Simulation summary

r2SCAN meta-GGA run on LiLa2AgO2Se2 [P-4m2] finished: average electron effective mass = 0.37 m_0
HSE06 hybrid DFT run on LaSiTe3 [R-3] finished: calculated band gap = 1.91 eV
SevenNet-0 (machine-learned potential) run on BaGaNbO₆Sr [R3̄m], superlattice, 2/2 stacking finished: V/N = 13.3 Å³/atom
r2SCAN+rVV10 run on InPSeS3 [P1] finished: In phonon band center = 119 1/cm, P phonon band center = 399 1/cm, Se phonon band center = 142 1/cm, S phonon band center = 247 1/cm
rev-vdW-DF2 run on AsMn₃Pt [P4̄m2] (remark: doubtful: it includes the strain energy of another functional's geometry) finished: enthalpy of formation = 0.27 eV per atom
r2SCAN meta-GGA run on Ta2ReSi [P42/nbc], (100) surface finished: γ_surf = 2.94 J m⁻²
r2SCAN meta-GGA run on Ni3IrSi2 [Pmc21] finished: nearest-neighbour Ni–Si distance = 2.19 Å, nearest-neighbour Ir–Si distance = 2.42 Å
r2SCAN+rVV10 run on In₃Na₄SbSe₈ [R3̄m] finished: mean Bader charge on sodium atoms = 0.85 e, mean Bader charge on indium atoms = 1.27 e, mean Bader charge on antimony atoms = 1.09 e, mean Bader charge on selenium atoms = -1.04 e
HSE06 hybrid DFT run on GaMg₂Pt₂ [C2/m] finished: calculated band gap = 0.00 eV
r2SCAN meta-GGA run on Ac₂MnNpO₈ [P1̄] finished: convex hull distance ΔE_hull = 150 meV atom⁻¹, cohesive energy = 6.09 eV per atom, crystal density = 7.89 g/cm^3, energy of formation including the spin-orbit interaction = -2.997 eV per atom
strained cells' stresses (r2SCAN) run on Ba₂O₈Pb₃ [C2/m], temperature: 900, bands: hse06, carriers: electrons, doping: 19 finished: longitudinal elastic constant cl (input to AMSET) = 124 GPa
r2SCAN+U run on Mn₆O₁₁Sr [Cmc2₁] finished: B/G = 2.47, longitudinal wave velocity = 7.15 km s⁻¹, transverse sound velocity = 3.67 km s⁻¹, average sound velocity = 4.11 km s⁻¹, θD = 557 K, minimal lattice thermal conductivity (k_min) = 1.7 W/m-K
r2SCAN meta-GGA run on LiGaAs2O7 [C2] finished: convex hull distance ΔE_hull = 0.0 meV atom⁻¹, cohesive energy = 4.41 eV per atom, crystal density = 4.52 g/cm^3 [experiment: LiGaAs2O7 (monoclinic): density = 4.543 g/cm³ (X-ray density from lattice parameters)]
r2SCAN meta-GGA run on GaNd₄Ni₃ [Pmm2], (001) surface finished: ΔE_ads of undissociated NH₃ at the r²SCAN level = -0.71 eV
MACE-MPA-0 (machine-learned potential) run on In3Ga2P2Sb3 [C2] finished: wavenumber of the lowest-lying optical phonon at the Brillouin zone centre (negative if imaginary) = 59.44 1/cm
r2SCAN meta-GGA run on O₆OsSr₃ [P1̄] finished: C45 = -3.3 GPa, C46 = -8.9 GPa, C56 = 13.3 GPa
r2SCAN meta-GGA run on Mn3CrTe4 [P-3m1] finished: calculated full band gap of the gapped spin channel = 0.81 eV
r2SCAN meta-GGA run on monoclinic CoGe (remark: without LO-TO splitting) finished: maximum zone-center phonon frequency (no LO-TO splitting) = 361 1/cm
evGW0@PBEsol run on F₃P [Ama2], P = 8 GPa finished: calculated band gap = 9.62 eV
SOGGA11 run on PtRh₂Ti₃ [P4/mmm] finished: wavenumber of the lowest-lying optical phonon at the Brillouin zone centre (negative if imaginary) = 60.12 1/cm
r2SCAN meta-GGA run on Nb12IrSn3 [Pmmm] finished: Nb 4d projected DOS at the Fermi level (states/eV per Nb atom) = 0.93, Ir 5d projected DOS at the Fermi level (states/eV per Ir atom) = 0.41, Sn 5s projected DOS at the Fermi level (states/eV per Sn atom) = 0.019, Sn 5p projected DOS at the Fermi level (states/eV per Sn atom) = 0.17
r2SCAN+rVV10 run on Mg(NO₃)₂·2H₂O [P2₁/c], (001) surface, O termination above half a plane of O and N finished: Δz of surface O (positive away from the slab center) = -0.16 Å
r2SCAN meta-GGA run on Pd₅Ti₃ [Ibam] finished: Drude plasma frequency = 2.56 eV, root mean square (RMS) electron velocity on the Fermi surface = 2.39 ×10⁵ m/s, product of resistivity and mean free path = 19.6 ×10⁻¹⁶ Ω m², minimum plasma frequency = 2.30 eV, maximum Drude plasma frequency = 2.99 eV, ρ × λ (best axis) = 14.1 ×10⁻¹⁶ Ω m²
r2SCAN meta-GGA run on InNbPd₂ [P4/mmm] finished: optical absorption per unit volume of a small spherical particle in water between 400 and 700 nm = 16 μm²/μm³, optical absorption per unit volume of a small spherical particle in water between 700 and 1350 nm = 5.9 μm²/μm³
r2SCAN+D3(BJ) run on SrZn₂ [P6₃/mmc], (112̄0) surface, 8.7 Å thick layer finished: electron work function = 3.22 eV
r2SCAN meta-GGA run on H₂PRb [C2/c] finished: Rb 4p orbital occupancy per atom = 6.0, occupied Rb 4p band center relative to the valence band maximum = -11.22 eV, P 3p orbital occupancy per atom = 4.0, occupied P 3p band center relative to the valence band maximum = -2.23 eV, H 1s orbital occupancy per atom = 1.0, occupied H 1s band center relative to the valence band maximum = -6.71 eV
r2SCAN meta-GGA run on Nb2WMo6 [C2/m] finished: calculated band gap = 0.00 eV
r2SCAN meta-GGA run on GeS₃Te₂Y₆ [C2/m] finished: mean Bader charge on yttrium atoms = 1.70 e, mean Bader charge on germanium atoms = -2.18 e, mean Bader charge on tellurium atoms = -1.46 e, mean Bader charge on sulfur atoms = -1.70 e
r2SCAN+U run on Cu₂Mn₃O₂₄P₆V [P1] finished: Vzz at the V nucleus = 6.42 ×10²¹ V/m², EFG asymmetry parameter η at the V site = 0.99, absolute value of eQV_zz/h at the vanadium nucleus = 8.07 MHz, highest nuclear quadrupole resonance frequency of vanadium = 1.55 MHz
DFT (PBEsol) run on Lu2InSe [R-3m], on the lattice of Sc2InSe finished: bulk resistivity × MFP, basal plane = 16.63 10⁻¹⁶ Ω m², ρ0 × λ (∥ c) = 19.35 10⁻¹⁶ Ω m²
r2SCAN meta-GGA run on IrSbTi₆ [Pm3̄] finished: magnetic moment per atom = 0.00 μ_B/atom
r2SCAN meta-GGA run on Au₂MgSr₂ [C2/m] finished: unscreened Drude plasma energy = 3.40 eV, smallest eigenvalue of the unscreened plasma frequency tensor = 3.25 eV, position of the lowest plasmon resonance = 4.17 eV, transparency window width above the plasmon energy = 0.00 eV, localized surface plasmon resonance quality factor −ε1/ε2 at 633 nm = 1.0, absorptance averaged over the solar spectrum in the opaque limit = 31 %